| Formula | System | Functional | Remark | Mixing enthalpy ΔH_mix with respect to Sb₂S₃ and Sb₂Se₃ in the same 2D structure [meV per atom] |
|---|---|---|---|---|
| Sb₂SeS₂ | 2D form | r2SCAN+D4 | doubtful: it includes the strain energy of another functional's geometry | 4.443 |